Simulation summary

Task: estimate the SevenNet-l3i5 (machine-learned potential) result for full-Heusler MnRh2Sb in Fm-3m.
Answer: cell volume 250.5 Å³ and number of formula units Z 4

Q: What does PBEsol+D3 give for In4Sb3Bi in P-43m?
A: The cell volume (Z = 1) is 280.6 Å³ and the volume per atom is 35.07 Å³.